First-principles data

[DFT (r2SCAN)] orthorhombic LaMg6Ag6 (Immm): reflectance at a wavelength of 450 nm = 65 %, reflectance at a wavelength of 550 nm = 71 %, reflectance at a wavelength of 633 nm = 78 %, reflectance at a wavelength of 650 nm = 78 %
[r²SCAN+rVV10] β-tellurium monoiodide: stiffness coefficient c44 = 3.9 GPa, stiffness coefficient c55 = 9.7 GPa, stiffness coefficient c66 = 10.1 GPa, stiffness coefficient c15 = -0.7 GPa, stiffness coefficient c25 = -2.7 GPa, stiffness coefficient c35 = 9.3 GPa
[DFT (r2SCAN)] trigonal CsNaZn2P2 (P-3m1): modulus of rigidity = 29.0 GPa, Young's modulus E = 70.7 GPa, Poisson's ratio σ = 0.22, mass density = 4.03 g/cm^3, inverse volume compressibility = 37.1 GPa, universal anisotropy index A^U = 1.6
[DFT (r2SCAN)] Y3PtAgAuIn3 (P-6): ratio of absorption cross-section to particle volume for a small sphere suspended in water at wavelengths of 400 to 700 nm = 16 μm²/μm³, ratio of absorption cross-section to particle volume for a small sphere suspended in water at wavelengths of 700 to 1350 nm = 3.8 μm²/μm³
[HSE06 + spin-orbit coupling] monoclinic lithium hafnate (C2/c), electron carriers: 300 K Seebeck coefficient when doped to 1e+18 carriers per cubic centimeter = -467 μV/K, 300 K Seebeck coefficient when doped to 1e+19 carriers per cubic centimeter = -272 μV/K, 300 K Seebeck coefficient when doped to 1e+20 carriers per cubic centimeter = -112 μV/K, 300 K Seebeck coefficient when doped to 1e+21 carriers per cubic centimeter = -53 μV/K
[DFT-PBEsol] orthorhombic La2PtAl (Amm2): E_form = -0.70 eV per atom
[vdW-DF2] trigonal Pt2NiAgAl6 (P3m1) (remark: doubtful: it includes the strain energy of another functional's geometry): E_form = -0.59 eV per atom
[DFT (r2SCAN)] orthorhombic cobalt sulfarsenide (Pmn21), 300 K: third- to second-order force ratio F_3/F_2 in percent at classical thermal displacements = 11, Γ_4ph as a percentage of Γ_total for heat-carrying phonons = 4, off-diagonal contribution to lattice thermal conductivity in percent = 0.00
[r²SCAN+rVV10] HfTaPtSe6 (P3m1): mean atomic volume = 23.2 A^3/atom
[hybrid DFT (HSE06)] TlZnPdF6 (Imma): calculated direct gap E_g^dir = 2.69 eV
[DFT (r2SCAN)] cubic thulium nitride (Fm-3m): mean phonon frequency ⟨ω⟩ for Tm atoms = 141 cm⁻¹, mean phonon frequency ⟨ω⟩ for N atoms = 435 cm⁻¹
[DFT (r2SCAN)] tetragonal SrEu2PdO5 (P4/mbm): on-site magnetic moment m_Eu = 5.99 Bohr magnetons, on-site magnetic moment m_Pd = -0.06 Bohr magnetons
[GAM] CaCu3Si3GeO12 (R-3): magnetic moment per atom = 0.15 μB/atom
[DFT (r2SCAN)] rhombohedral Rb3Rh2O6 (R-3): μ_0M_s = 0.18 T, spin polarisation P(E_F) = -99 %
[DFT (r2SCAN)] tetragonal Cu2BeSnSe4 (I-4): stiffness coefficient c16 = 0.6 GPa
[r²SCAN+rVV10] Fddd TiSi2(010) on Fddd Ag2SO4(111): minimum atom–atom distance between film and substrate = 1.77 Å, interface dipole = 0.63 eV
[DFT (r2SCAN)] orthorhombic AlIn3PAsSb2 (Amm2) (remark: doubtful: the gap is so narrow that the bands may be inverted): electron effective mass = 0.04 m0
[DFT (r2SCAN)] tetragonal La2AgZn3Ga4 (P-4m2): mean atomic volume = 19.9 A^3/atom
[DFT (r2SCAN)] Ca2Ge7O16 (P-4b2) (remark: signs depend on the cell's orientation): d31 coefficient for second-harmonic generation = -0.29 pm/V
[DFT (r2SCAN)] Nb6AlSn (Pm-3), 119Sn Mössbauer spectrum: Sn IS vs. CaSnO3 or SnO2 = 1.43 mm/s, quadrupole splitting ΔE_Q of Sn = 0.00 mm/s
[r²SCAN+rVV10] 1L-BiOBr/1L-In2Se3-oct: areal binding energy = 11.45 meV/Å², d_interlayer = 3.456 Å, interface dipole = -0.072 eV
[DFT (r2SCAN)] orthorhombic gadolinium indate (Pnma): mass density = 8.05 g/cm^3, energy above the convex hull of competing phases = 26 meV/atom, cohesive energy = 5.75 eV per atom
[DFT (r2SCAN)] monoclinic Ag2AuZn7 (Cm): N(E_F) including spin-orbit coupling = 0.25 per eV per atom
[rMGGAC] rhombohedral SrPH (R3m): electron effective mass = 0.41 m0